Simulation summary

crystal  space group  method  remark  result
HgAg₂SiSTe₃  Cm  PBEsol+D3(BJ)  -  unit cell volume 425.8 Å³; number of atoms in the cell 16
AlB2-type CaSi₂  -  DFT-PBEsol  -  cell volume (Z = 1) 59.46 Å³
C₁₄H₁₂N₂O₃  Cc  r²SCAN+rVV10  -  cell volume V 1131 Å³; number of formula units Z 4
Bi₃Sn₄In₄Sb  P4̄3m  DFT (r2SCAN)  -  volume of the conventional unit cell 400.0 Å³; number of atoms in the cell 12
Ti₂PbO₅  Pmmn  DFT (r2SCAN)  -  cell volume V (Z = 2) 220.0 Å³
NiSrSe₂  Cmcm  SevenNet-0 (machine-learned potential)  doubtful: it relaxed to a cell whose proportions differ from the given one's by over 8%  unit cell volume (Z = 4) 404.7 Å³
AlGa3GeSb2Te  Cm  hybrid DFT (HSE06)  -  conventional cell volume (Z = 2) 447.3 Å³
TaHfB₄  Pmmm  hybrid DFT (HSE06)  -  unit cell volume (6 atoms) 56.59 Å³
InAu  P4/nmm  SG4  -  volume of the conventional unit cell 81.39 Å³; number of formula units Z 2; volume per atom 20.35 Å³
Cs2CoF6  Fm-3m  DFT-PBEsol  doubtful  cell volume 684.3 Å³; number of atoms in the cell 36; volume per atom 19.01 Å³
In₃Hg  P6₃/mmc  r²SCAN+rVV10  -  volume of the unit cell 202.5 Å³; number of formula units Z 2
SiHF₃  Cmm2  optB86b-vdW  -  conventional cell volume (Z = 4) 308.0 Å³